Computed values

intermetallic Zr3Rh2Pd [Cmmm, No. 65] was studied in r²SCAN, where its EFG tensor eigenvalue V_zz for Rh equals 1.19 ×10²¹ V/m², its electric field gradient asymmetry η at the rhodium nucleus equals 0.27, its EFG tensor eigenvalue V_zz for Pd equals 1.56 ×10²¹ V/m², its electric field gradient asymmetry η at the palladium nucleus equals 0.64, its absolute value of eQV_zz/h at the palladium nucleus equals 24.9 MHz and its frequency of the uppermost Pd NQR line equals 7.00 MHz.
Sr6AgN [C2/m] was studied in r2SCAN+rVV10, where its EFG tensor eigenvalue V_zz for Ag equals 4.36 ×10²¹ V/m², its electric field gradient asymmetry η at the silver nucleus equals 0.40, its EFG tensor eigenvalue V_zz for N equals -0.27 ×10²¹ V/m², its electric field gradient asymmetry η at the nitrogen nucleus equals 0.58, its absolute value of eQV_zz/h at the nitrogen nucleus equals 0.133 MHz and its frequency of the uppermost N NQR line equals 0.119 MHz.
intermetallic Sr2CaAg [P4mm, No. 99] was studied in r²SCAN, where its EFG tensor eigenvalue V_zz for Ca equals 0.78 ×10²¹ V/m², its electric field gradient asymmetry η at the calcium nucleus equals 0.00, its absolute value of eQV_zz/h at the calcium nucleus equals 0.774 MHz, its frequency of the uppermost Ca NQR line equals 0.166 MHz, its EFG tensor eigenvalue V_zz for Ag equals 0.05 ×10²¹ V/m² and its electric field gradient asymmetry η at the silver nucleus equals 0.00.
Within r²SCAN, FeCoRh2 [P4/mmm] is found to have an EFG tensor eigenvalue V_zz for Fe of -1.93 ×10²¹ V/m², an electric field gradient asymmetry η at the iron nucleus of 0.00, an EFG tensor eigenvalue V_zz for Co of -0.26 ×10²¹ V/m², an electric field gradient asymmetry η at the cobalt nucleus of 0.00, an absolute value of eQV_zz/h at the cobalt nucleus of 2.69 MHz and a frequency of the uppermost Co NQR line of 0.575 MHz.
Within r²SCAN, thallium rhenium fluoride (TlReF6) [C2/m, No. 12] is found to have an EFG tensor eigenvalue V_zz for Tl of -3.64 ×10²¹ V/m², an electric field gradient asymmetry η at the thallium nucleus of 0.43, an EFG tensor eigenvalue V_zz for Re of -29.7 ×10²¹ V/m², an electric field gradient asymmetry η at the rhenium nucleus of 0.02, an absolute value of eQV_zz/h at the rhenium nucleus of 1394 MHz and a frequency of the uppermost Re NQR line of 418 MHz.
Within r²SCAN, hafnium niobium carbide (HfNbC2) [P4/mmm, No. 123] is found to have an EFG tensor eigenvalue V_zz for Hf of 1.95 ×10²¹ V/m², an electric field gradient asymmetry η at the hafnium nucleus of 0.00, an absolute value of eQV_zz/h at the hafnium nucleus of 159 MHz, a frequency of the uppermost Hf NQR line of 34.0 MHz, an EFG tensor eigenvalue V_zz for Nb of -3.13 ×10²¹ V/m² and an electric field gradient asymmetry η at the niobium nucleus of 0.00.
Within r²SCAN, titanium molybdenum boride (Ti2MoB2) [P4/mbm, No. 127] is found to have an EFG tensor eigenvalue V_zz for Ti of 0.14 ×10²¹ V/m², an electric field gradient asymmetry η at the titanium nucleus of 0.71, an absolute value of eQV_zz/h at the titanium nucleus of 0.824 MHz, a frequency of the uppermost Ti NQR line of 0.167 MHz, an EFG tensor eigenvalue V_zz for Mo of 10.7 ×10²¹ V/m² and an electric field gradient asymmetry η at the molybdenum nucleus of 0.00.
magnesium iridium copper boride (Mg2Ir5CuB2) [P4/mbm, No. 127] was studied in r²SCAN, where its EFG tensor eigenvalue V_zz for Mg equals -0.44 ×10²¹ V/m², its absolute value of eQV_zz/h at the magnesium nucleus equals 2.13 MHz, its frequency of the uppermost Mg NQR line equals 0.638 MHz, its EFG tensor eigenvalue V_zz for Cu equals 1.27 ×10²¹ V/m² and its electric field gradient asymmetry η at the copper nucleus equals 0.00.
Within r2SCAN+rVV10, sodium lead indium chloride (NaPb2InCl6) [R3, No. 146] is found to have an EFG tensor eigenvalue V_zz for Na of 0.22 ×10²¹ V/m², an electric field gradient asymmetry η at the sodium nucleus of 0.00, an absolute value of eQV_zz/h at the sodium nucleus of 0.560 MHz, a frequency of the uppermost Na NQR line of 0.280 MHz, an EFG tensor eigenvalue V_zz for In of 1.20 ×10²¹ V/m² and an electric field gradient asymmetry η at the indium nucleus of 0.00.
SrGa2GeO6 [C2/c, No. 15] was studied in r²SCAN, where its EFG tensor eigenvalue V_zz for Sr equals -9.54 ×10²¹ V/m², its electric field gradient asymmetry η at the strontium nucleus equals 0.71, its absolute value of eQV_zz/h at the strontium nucleus equals 70.4 MHz, its frequency of the uppermost Sr NQR line equals 11.2 MHz, its EFG tensor eigenvalue V_zz for Ga equals -8.78 ×10²¹ V/m² and its electric field gradient asymmetry η at the gallium nucleus equals 0.81.
Within r²SCAN, NP-LaPdSn is found to have an EFG tensor eigenvalue V_zz for La of 3.38 ×10²¹ V/m², an electric field gradient asymmetry η at the lanthanum nucleus of 0.10, an absolute value of eQV_zz/h at the lanthanum nucleus of 16.9 MHz, a frequency of the uppermost La NQR line of 3.61 MHz, an EFG tensor eigenvalue V_zz for Pd of 5.44 ×10²¹ V/m² and an electric field gradient asymmetry η at the palladium nucleus of 0.42.
Within r²SCAN, intermetallic Co7Pt [Fm-3m, No. 225] is found to have an EFG tensor eigenvalue V_zz for Pt of 0.00 ×10²¹ V/m².
KNiCoCl6 [P312] was studied in r2SCAN+U+rVV10, where its EFG tensor eigenvalue V_zz for K equals -1.75 ×10²¹ V/m², its electric field gradient asymmetry η at the potassium nucleus equals 0.00, its absolute value of eQV_zz/h at the potassium nucleus equals 2.56 MHz, its frequency of the uppermost K NQR line equals 1.28 MHz, its EFG tensor eigenvalue V_zz for Ni equals 0.46 ×10²¹ V/m² and its electric field gradient asymmetry η at the nickel nucleus equals 0.00.
calcium palladium zinc arsenide (Ca3Pd2Zn2As4) [P-3m1, No. 164] was studied in r²SCAN, where its EFG tensor eigenvalue V_zz for Zn equals 0.10 ×10²¹ V/m², its electric field gradient asymmetry η at the zinc nucleus equals 0.00, its absolute value of eQV_zz/h at the zinc nucleus equals 0.305 MHz and its frequency of the uppermost Zn NQR line equals 0.091 MHz.
Within r²SCAN, intermetallic VIr2Al8 [Immm, No. 71] is found to have an EFG tensor eigenvalue V_zz for V of 3.19 ×10²¹ V/m², an electric field gradient asymmetry η at the vanadium nucleus of 0.79, an absolute value of eQV_zz/h at the vanadium nucleus of 4.01 MHz and a frequency of the uppermost V NQR line of 0.803 MHz.
Within r2SCAN+U, Mg2TiO2(BO3) [Pbam, No. 55] is found to have an EFG tensor eigenvalue V_zz for Ti of -4.68 ×10²¹ V/m², an electric field gradient asymmetry η at the titanium nucleus of 0.91, an absolute value of eQV_zz/h at the titanium nucleus of 28.0 MHz, a frequency of the uppermost Ti NQR line of 5.46 MHz, an EFG tensor eigenvalue V_zz for B of 2.79 ×10²¹ V/m² and an electric field gradient asymmetry η at the boron nucleus of 0.08.
vanadium nickel germanide (VNi4Ge) [C2/m, No. 12] was studied in r²SCAN, where its EFG tensor eigenvalue V_zz for V equals -2.42 ×10²¹ V/m², its electric field gradient asymmetry η at the vanadium nucleus equals 0.27, its absolute value of eQV_zz/h at the vanadium nucleus equals 3.04 MHz, its frequency of the uppermost V NQR line equals 0.648 MHz, its EFG tensor eigenvalue V_zz for Ge equals -5.85 ×10²¹ V/m² and its electric field gradient asymmetry η at the germanium nucleus equals 0.10.
Ba2MgTe3O12 [R-3m, No. 166] was studied in r²SCAN, where its EFG tensor eigenvalue V_zz for Ba equals 1.21 ×10²¹ V/m², its electric field gradient asymmetry η at the barium nucleus equals 0.00, its absolute value of eQV_zz/h at the barium nucleus equals 6.89 MHz, its frequency of the uppermost Ba NQR line equals 3.45 MHz, its EFG tensor eigenvalue V_zz for Mg equals 0.55 ×10²¹ V/m² and its electric field gradient asymmetry η at the magnesium nucleus equals 0.00.
KNa2RhH6 [P-3m1] was studied in r²SCAN, where its EFG tensor eigenvalue V_zz for K equals -7.40 ×10²¹ V/m², its electric field gradient asymmetry η at the potassium nucleus equals 0.00, its absolute value of eQV_zz/h at the potassium nucleus equals 10.8 MHz, its frequency of the uppermost K NQR line equals 5.39 MHz, its EFG tensor eigenvalue V_zz for Na equals 1.52 ×10²¹ V/m² and its electric field gradient asymmetry η at the sodium nucleus equals 0.00.
Within r2SCAN+rVV10, strontium rhenium chloride (SrReCl6) [R-3, No. 148] is found to have an EFG tensor eigenvalue V_zz for Sr of 0.015 ×10²¹ V/m², an electric field gradient asymmetry η at the strontium nucleus of 0.98, an absolute value of eQV_zz/h at the strontium nucleus of 0.113 MHz, a frequency of the uppermost Sr NQR line of 0.017 MHz, an EFG tensor eigenvalue V_zz for Re of -0.54 ×10²¹ V/m² and an electric field gradient asymmetry η at the rhenium nucleus of 0.10.
intermetallic Ca2PdPtZn [Imm2, No. 44] was studied in r²SCAN, where its EFG tensor eigenvalue V_zz for Ca equals -2.43 ×10²¹ V/m², its electric field gradient asymmetry η at the calcium nucleus equals 0.81, its absolute value of eQV_zz/h at the calcium nucleus equals 2.40 MHz, its frequency of the uppermost Ca NQR line equals 0.477 MHz, its EFG tensor eigenvalue V_zz for Pd equals -14.8 ×10²¹ V/m² and its electric field gradient asymmetry η at the palladium nucleus equals 0.72.
Within r²SCAN, intermetallic Co4RuAl5 [P4/mmm, No. 123] is found to have an EFG tensor eigenvalue V_zz for Ru of 3.08 ×10²¹ V/m², an electric field gradient asymmetry η at the ruthenium nucleus of 0.74, an absolute value of eQV_zz/h at the ruthenium nucleus of 34.2 MHz and a frequency of the uppermost Ru NQR line of 9.45 MHz.
vanadium ruthenium germanide (V6RuGe) [Pm-3, No. 200] was studied in r²SCAN, where its EFG tensor eigenvalue V_zz for V equals -3.63 ×10²¹ V/m², its electric field gradient asymmetry η at the vanadium nucleus equals 0.25, its absolute value of eQV_zz/h at the vanadium nucleus equals 4.57 MHz, its frequency of the uppermost V NQR line equals 0.972 MHz, its EFG tensor eigenvalue V_zz for Ru equals 0.00 ×10²¹ V/m² and its EFG tensor eigenvalue V_zz for Ge equals 0.00 ×10²¹ V/m².
Within r2SCAN+rVV10, TlZnSnCl5 [C2/c] is found to have an EFG tensor eigenvalue V_zz for Tl of 12.5 ×10²¹ V/m², an electric field gradient asymmetry η at the thallium nucleus of 0.43, an EFG tensor eigenvalue V_zz for Zn of -1.41 ×10²¹ V/m², an electric field gradient asymmetry η at the zinc nucleus of 0.65, an absolute value of eQV_zz/h at the zinc nucleus of 4.16 MHz and a frequency of the uppermost Zn NQR line of 1.17 MHz.